Computed values

| formula | symmetry | method | lowest optical phonon at the zone centre (negative if imaginary) [cm⁻¹] | mean lattice thermal conductivity at 300 K [W/(m K)] | mean lattice thermal conductivity at 300 K with a single isotope of each element [W/(m K)] |
|---|---|---|---|---|---|
| indium gallium aluminum phosphide (InGa2AlP4) | Amm2, #38 | r²SCAN | 67.42 | 37.19 | 37.92 |